[MACE-MPA-0 (machine-learned potential)] FeZnSSe in Cm, no. 8 (remark: doubtful): cell volume = 167.5 Å³, number of atoms in the cell = 8, volume per atom = 20.94 Å³
[DFT-r2SCAN] CuBeCr4S8 in F-43m: volume of the unit cell (56 atoms) = 934.6 Å³